{"formula": "SrSc12S19", "sg": "P63/mmc", "xc": "r²SCAN", "formation energy [eV/atom]": -2.11}
{"formula": "rhombohedral Cu₅Sn", "sg": "R32, no. 155", "xc": "mBEEF", "remark": "doubtful: it includes the strain energy of another functional's geometry", "formation energy [eV/atom]": 0.00}